First-principles data

Calculations on orthorhombic YAuSi [Cmc21] with HSE06 yield a unit cell volume of 244.3 Å³, a number of formula units Z of 4 and a volume per atom of 20.35 Å³.

Calculations on monoclinic RbAuI3 [C2/m] with r2SCANh yield a unit cell volume of 850.4 Å³, a number of formula units Z of 4 and a volume per atom of 42.52 Å³.

Calculations on orthorhombic Ra4Mo3O10 [Immm] with r2SCAN+U yield a unit cell volume of 519.5 Å³, a number of atoms in the cell of 34 and a volume per atom of 15.28 Å³.

Calculations on tetragonal Co3NiCu2 [P4mm] with PBEsol yield a unit cell volume (Z = 1) of 64.20 Å³ and a volume per atom of 10.70 Å³.

Calculations on orthorhombic Pb2ZrNbO6 [Pmm2] with r2SCAN yield a unit cell volume (10 atoms) of 140.9 Å³.

With r2SCAN, we obtain for MnIn12 [Im-3] a unit cell volume (26 atoms) of 650.6 Å³.

Calculations on rhombohedral BaPtF6 [R-3m] with r2SCAN yield a unit cell volume (hexagonal axes) of 352.6 Å³, a number of formula units Z of 3 and a volume per atom of 14.69 Å³.

With r2SCAN, we obtain for orthorhombic MgNi3Si2 [Imm2] a unit cell volume of 308.6 Å³ and a number of atoms in the cell of 24.